## Rh3Zn5 in Pnma, #62
PET-MAD, harmonic, at constant volume, on a structure that the potential relaxed and DFT didn't results
constant-volume heat capacity CV at 298 K (MLIP, harmonic approximation): 188.8 J/(mol K)

## Ba2ScGaO5 in Imma
a learned potential, harmonic, at constant volume, on a structure that the potential relaxed and DFT didn't results
constant-volume heat capacity CV at 298 K (MLIP, harmonic approximation): 183.6 J/(mol K)

## HfNi2Si2 in Fmmm, #69
PET-OMAD-S (machine-learned potential) results
linear CTE α_avg (300 K): 9.026 ×10⁻⁶ K⁻¹
thermodynamic Grüneisen parameter γth at room temperature: 1.737
Cp (300 K): 110.45 J/(mol K)
entropy at 298.15 K: 131.90 J/(mol K)

## Tc3As7 in Im-3m, #229
PBEsol, quasi-harmonic to first order, at constant pressure, with the electrons' part, if any results
heat capacity at constant pressure at 300 K by PBEsol: 238 J/(mol K)

## delafossite CuAlO2 in R-3m
PET-OMAD-S (machine-learned potential) results
lowest optical phonon frequency at Γ (imaginary shown as negative): 142.6 cm⁻¹
linear CTE α_avg (300 K): 6.799 ×10⁻⁶ K⁻¹
linear thermal expansion coefficient perpendicular to the c axis at room temperature: 10.64 ×10⁻⁶ K⁻¹
linear thermal expansion coefficient parallel to the c axis at room temperature: -0.884 ×10⁻⁶ K⁻¹
thermodynamic Grüneisen parameter γth at room temperature: 1.174
Cp (300 K): 71.88 J/(mol K)
expt.: linear thermal expansion coefficient 11 10⁻⁶/K (delafossite, along a), linear thermal expansion coefficient 4.1 10⁻⁶/K (delafossite, along c)

## MoNiB2 in Pnma, #62, element: Ni
r2SCAN, harmonic results
upper-to-lower edge frequency ratio of the lowest phonon band gap (r2SCAN, 1 if no gap): 1.19
r2SCAN ZPE: 75.0 meV/atom
vibrational entropy S_vib at 298 K (r2SCAN): 66.0 J/(mol K)
average vibrational frequency of Ni (r2SCAN): 253 cm⁻¹
average force constant of the Ni atoms from the r2SCAN meta-GGA: 254 N/m
1D u_rms(Ni) at 0 K (r2SCAN): 0.0359 Å

## ZrCoP in F-43m, #216
PBEsol results
lowest optical phonon frequency at Γ (imaginary shown as negative): 266.8 cm⁻¹
mean high-frequency relative permittivity: 17.46
linear CTE α_avg (300 K): 7.128 ×10⁻⁶ K⁻¹
thermodynamic Grüneisen parameter γth at room temperature: 1.600
Cp (300 K): 66.99 J/(mol K)
entropy at 298.15 K: 72.00 J/(mol K)

## TaW2 in Fmmm, #69
PBEsol results
lowest optical phonon frequency at Γ (imaginary shown as negative): 119.8 cm⁻¹
linear CTE α_avg (300 K): 4.741 ×10⁻⁶ K⁻¹
thermodynamic Grüneisen parameter γth at room temperature: 1.643
Cp (300 K): 72.66 J/(mol K)
entropy at 298.15 K: 100.29 J/(mol K)